Calculations on rhombohedral Na$_3$CaY$_3$O$_7$ (space group R3) (ion: Li, by: interstitial, directions: 1) with HSE06 (on a learned potential's structures, which DFT didn't relax again where its forces were small, with any size correction from that potential's own relaxations, and in HSE06's lattice) yield an E$_m$ (Li_i, lowest-barrier path, HSE06) of 0.85 eV.